Computed values

When rhombohedral FePt₂Cu (R3̄m, #166) is calculated with DFT-r2SCAN, the size of the spin moment per iron atom with spin-orbit interaction included is 3.19 Bohr magnetons, the size of the spin moment per platinum atom with spin-orbit interaction included is 0.21 Bohr magnetons and the total ms (with SOC) is 3.52 μB per formula unit.